First-principles data

Formula; Symmetry; Functional; V/N [Å³ per atom]
A15 Ti3Pd; -; PET-OMAD-S (machine-learned potential); 16
C10H16BrN2O2S4Sb; P-1; r2SCAN+rVV10; 12